DFT results

At the PBE0 level, Sn3ZnCs2Se8 (P212121) (remark: it relaxed far from the starting structure) shows a volume of the conventional unit cell of 2023 Å³, a number of formula units Z of 4 and a volume per atom of 36.13 Å³.

According to r2SCAN, IrOsHf (Pnma) has a volume of the conventional unit cell of 192.7 Å³ and a number of atoms in the cell of 12.

According to PBE, PdSe2 (Pa-3) has a volume of the conventional unit cell (Z = 4) of 246.2 Å³ and a volume per atom of 20.52 Å³.

According to WC, CdNaClBr2 (P21/m) has a volume of the conventional unit cell (10 atoms) of 283.2 Å³.

According to PBEsol0, BeSiP2 (Pmn21) has a volume of the conventional unit cell of 130.7 Å³ and a number of formula units Z of 2.

According to LDA, Hg5S4Te (I-4m2) has a volume of the conventional unit cell (20 atoms) of 529.2 Å³ and a volume per atom of 26.46 Å³.

According to PBEsol, Ga2InN2As (Imm2) has a volume of the conventional unit cell (Z = 2) of 190.9 Å³ and a volume per atom of 15.91 Å³.

According to rev-vdW-DF2, AuPdBa2P2 (P-6m2) has a volume of the conventional unit cell of 152.3 Å³, a number of atoms in the cell of 6 and a volume per atom of 25.38 Å³.

At the r2SCAN level, Ga3AlLi4O8 (P1) shows a volume of the conventional unit cell of 169.3 Å³ and a number of formula units Z of 1.

According to PBEsol, Ga2SbB2As5 (Imm2) has a volume of the conventional unit cell (Z = 2) of 388.5 Å³ and a volume per atom of 19.42 Å³.

At the PBEsol level, Ta2CAs (P63/mmc) shows a volume of the conventional unit cell (Z = 2) of 111.5 Å³.

At the PBEsol level, Ti2LaKO6 (Amm2) shows a volume of the conventional unit cell of 235.9 Å³ and a number of formula units Z of 2.

At the r2SCAN level, white tin (Sn) shows a volume of the conventional unit cell of 110.0 Å³ and a number of atoms in the cell of 4.

At the r2SCAN level, Ru5VTi4 (P4/mmm) shows a volume of the conventional unit cell of 142.0 Å³ and a number of atoms in the cell of 10.

At the N12 level, BiAg2AsSe4 (Imma) shows a volume of the conventional unit cell of 725.9 Å³ and a number of formula units Z of 4.

At the PBEsol level, MoW2NbSi8 (Cmmm) shows a volume of the conventional unit cell (24 atoms) of 326.1 Å³ and a volume per atom of 13.59 Å³.